Q: What does r2SCAN give for Ca2Al3Ge (Cm) (spin-orbit: if heavy)?
A: The ρph(300 K) along the best-conducting direction (r2SCAN, SOC-corrected where applicable) is 37.77 μΩ·cm, the resistivity anisotropy ρ_max/ρ_min (r2SCAN, with any spin-orbit correction) is 1.70, the r2SCAN Ziman electron-phonon resistivity at 77 K, SOC-corrected where applicable is 7.27 μΩ·cm, the temperature coefficient of the phonon-limited resistivity at room temperature (r2SCAN, with any spin-orbit correction) is 0.365 % per K, the τ_Drude (300 K, r2SCAN, SOC-corrected where applicable) is 8.3 fs and the Drude plasma energy at the r2SCAN level, with any correction for the spin-orbit interaction is 3.56 eV.

Q: What does r2SCAN give for CuBe4Al (F-43m) (spin-orbit: if heavy)?
A: The ρph(300 K) along the best-conducting direction (r2SCAN, SOC-corrected where applicable) is 8.31 μΩ·cm, the resistivity anisotropy ρ_max/ρ_min (r2SCAN, with any spin-orbit correction) is 1.00, the r2SCAN Ziman electron-phonon resistivity at 77 K, SOC-corrected where applicable is 0.51 μΩ·cm, the temperature coefficient of resistivity (TCR) due to electron-phonon scattering at room temperature is 0.504 % per K, the τ_Drude (300 K, r2SCAN, SOC-corrected where applicable) is 27.2 fs and the Drude plasma energy at the r2SCAN level, with any correction for the spin-orbit interaction is 4.66 eV.